Computed values

Crystal & Space group & System & Theory & Remark & Result \\
\hline
amorphous Al50La30Y13Ti7 oxide & - & - & r2SCAN+rVV10 & a learned potential made the glass; this method failed its lab check; its conductivities tend to be low & κAF(300 K) 0.846 W/m·K; thermal diffusivity D at room temperature 0.377 mm²/s \\
Fd-3m Ti2C(100) on P-6m2 WN(10-10) & - & - & r2SCAN+rVV10 & - & work of separation 2.74 J/m^2; shortest film–substrate distance 1.97 angstrom; Φ(Ti2C) − Φ(WN) -1.23 eV \\
Cs2PtC2 & P-3m1 & - & r2SCAN & - & Vzz at the Cs nucleus 11.4 ×10²¹ V/m²; Cs quadrupolar asymmetry parameter ηQ 0.00; Cs quadrupolar coupling magnitude 0.948 MHz; frequency of the uppermost Cs NQR line 0.203 MHz; Vzz at the C nucleus -4.55 ×10²¹ V/m²; C quadrupolar asymmetry parameter ηQ 0.00 \\
Hf2AlSi2 & Immm & -0.8% biaxial strain in the (010) plane & SG4 & - & cell volume per atom 16.3 Å³/atom \\
amorphous Ge41Te59 & - & - & r2SCAN+rVV10 & a learned potential made the glass; this method failed its lab check; its conductivities tend to be low & κAF(300 K) 0.160 W/m·K; thermal diffusivity D at room temperature 0.126 mm²/s \\
KVP2S7 & C2 & at 300 K & r2SCAN & - & median phonon MFP for thermal transport 1.5 nm; median heat-carrier speed 1.5 km s⁻¹; median phonon lifetime (heat-carrying modes) 1.0 ps \\
Fm-3m Al(111) on R-3m B(10-11), fit 2 & - & - & r2SCAN+rVV10 & - & shortest film–substrate distance 2.13 angstrom; dipole potential step across the interface -0.586 eV \\
ScGeSbO6 & P4_2nm & vacant Ge site (Va_Ge) & r2SCAN with HSE06 band edges & - & ε(0/3-) − Ev 1.60 eV; Ec − ε(0/3-) 2.19 eV; ε(3-/4-) − Ev 1.98 eV; Ec − ε(3-/4-) 1.81 eV \\
YRh2IrC & P4/mmm & - & r2SCAN & - & mean ε2 over 800–2500 nm (interband only, no Drude term) 26 \\
lithium nitride (Li3N) & P6/mmm & CB electrons & r2SCAN+SOC & - & peak τ-scaled power factor σS²/τ at room temperature under the constraint abs(S) ≥ 100 μV K⁻¹ 10 ×10¹⁰ W/(m K² s) \\
TaPt2 & Cmcm & - & PBEsol & - & DOS within ~0.2 eV of EF 0.442 states/eV per atom; Drude plasma energy ħω_p averaged over directions 4.176 eV; mean ρ0 × λ over crystal directions 15.77 10⁻¹⁶ Ω m² \\
Hf3WAl8 & R3m & - & r2SCAN & - & cell volume per atom 16.4 Å³/atom \\
LaMn2SiN & Cmcm & - & HSE06 & - & largest atomic spin magnetic moment 3.913 μB \\
Pa-3 MgTe2(110) on C2/m As2Te3(001) & - & - & r2SCAN+rVV10 with HSE06 band edges & - & barrier height for holes going from MgTe2 to As2Te3 -0.22 eV; barrier height for electrons going from As2Te3 to MgTe2 0.85 eV \\
AlSb0.255As0.745 & F-43m & random alloy & r2SCAN+rVV10 & - & mean nearest-neighbor Al–Sb bond distance 2.62 angstrom; mean nearest-neighbor Al–As bond distance 2.47 angstrom \\
Co2FeAl & Fm-3m & - & r2SCAN & - & zero-point volume expansion 0.57 % of volume; average atomic volume at room temperature 11.44 Å³/atom; ρ(300 K) 7.28 g cm⁻³; static bulk modulus B0 198 GPa; bulk modulus K at T = 0 K 193 GPa; bulk modulus K at room temperature 189 GPa \\